First-principles data

| compound | space group | case | functional | remark | result |
|---|---|---|---|---|---|
| cubic Ti3AgBa4O12 | No. 229 | - | r²SCAN | - | field gradient's asymmetry (Ti) 0.00; quadrupole coupling size (Ti) 1.70 MHz; highest NQR line (Ti) 0.363 MHz |
| rhombohedral TcTlF6 | No. 166 | - | r²SCAN | - | sizes of spin moments (with spin-orbit coupling, Tc) 1.12 μB; net spin moment (with spin-orbit coupling) 1.99 μB per formula unit |
| tetragonal Ga2MnTi | No. 123 | - | r²SCAN | - | absorption of a small sphere in water (400 to 700 nm) 13 μm²/μm³; absorption of a small sphere in water (700 to 1350 nm) 6.3 μm²/μm³ |
| triclinic V5Li4O10 | No. 1 | - | r2SCAN+U shifted to the HSE06 gap | - | calculated onset above band gap 0.05 eV; onset of direct absorption at 10 per μm 2.25 eV; direct absorption at 589 nm 0.00 per μm; efficiency of an ideal solar cell 0.5 μm thick by direct absorption 17.4 % |
| hexagonal CuSrAs | No. 187 | - | r²SCAN | - | lattice constant a 4.209 Å; lattice constant c 4.387 Å; density 5.577 g/cm³; mean distance to the nearest neighbour 2.712 Å; mean distance from Cu to its 3 nearest neighbours 2.430 Å |
| a-Fe–Hf–Co–B (67 at.% Fe, 13 at.% Hf, 10 at.% Co and 10 at.% B) | - | - | r²SCAN | a learned potential made the glass | harmonic heat capacity (100 K) 0.194 J/(g K); harmonic heat capacity (150 K) 0.260 J/(g K); harmonic heat capacity (200 K) 0.297 J/(g K); harmonic heat capacity (250 K) 0.318 J/(g K); harmonic heat capacity (300 K) 0.331 J/(g K); harmonic heat capacity (400 K) 0.346 J/(g K) |
| rhombohedral ZnNiBa2 | No. 160 | - | PET-OMat-S (machine-learned potential) | - | lowest optical phonon at the zone centre (negative if imaginary) 43.63 cm⁻¹ |
| rhombohedral GaZnAsS | No. 160 | - | HSE | - | calculated least direct gap 0.89 eV; density 4.66 g/cm³; energy above competing phases 31 meV/atom |
| rhombohedral Pd2NiGe4 | No. 166 | - | r²SCAN | - | electrons per atom (filled shells, Ni 3d) 8.9; band centre from the Fermi level (filled shells, Ni 3d) -2.36 eV; electrons per atom (filled shells, Pd 4d) 9.2; band centre from the Fermi level (filled shells, Pd 4d) -3.98 eV; electrons per atom (filled shells, Ge 4s) 1.5; band centre from the Fermi level (filled shells, Ge 4s) -8.73 eV |
| monoclinic Mo5GdO8 | No. 14 | - | r2SCAN+U | - | bulk modulus 114 GPa |
| rhombohedral Al2NiCo2 | No. 160 | - | PET-OMat-S (machine-learned potential) | - | volume 11.8 Å³/atom |
| tetragonal HfSiO4 | No. 141 | H_i-v_Hf complex | HSE | the host may rearrange around v_Hf–H_i(+1) | transition level above valence band (+1/-1) 1.37 eV; transition level below conduction band (+1/-1) 5.87 eV |
| tetragonal Mg4CaSi3 | No. 123 | - | r²SCAN | - | permittivity at 633 nm (ε1) 21; permittivity at 633 nm (ε2) 13 |
| Sr2Si3Al5 | P-4m2 | - | r²SCAN | - | resistivity from phonons at 300 K (in the basal plane) 17.59 μΩ cm; resistivity from phonons at 300 K (along c) 143.3 μΩ cm; electron-phonon coupling constant λ 0.587; electrons' mean free path at 300 K 6.360 nm |
| tetragonal Ag2EuBaS2F2 | No. 99 | - | r²SCAN | - | net moment 0.87 μB/atom |
| monoclinic ScAcK2Se4 | No. 10 | on the lattice of K2AcYSe4 | r²SCAN | - | calculated smallest direct gap 2.124 eV |